interface between ErSi and Si(110), with In segregated at the interface / r²SCAN / interface energy: 1.01 J/m²
LaTe on Si(110) / r²SCAN / interface energy: 0.93 J/m²
interface between Ti3Ga and ZnO(000-1) / r²SCAN / interface energy: -6.27 J/m²
interface between ScGa2 and Ge(001) / r²SCAN / interface energy: 0.48 J/m²
interface between Er and AlAs(110) / r²SCAN / interface energy: -2.72 J/m²
interface between Mo3Si and Si(001), with Be segregated at the interface / r²SCAN / interface energy: 1.32 J/m²
interface between Zr2Rh and InGaP2(001) / r²SCAN / interface energy: -1.01 J/m²
interface between YPb3 and Ga2AsP(110) / r²SCAN / interface energy: -0.06 J/m²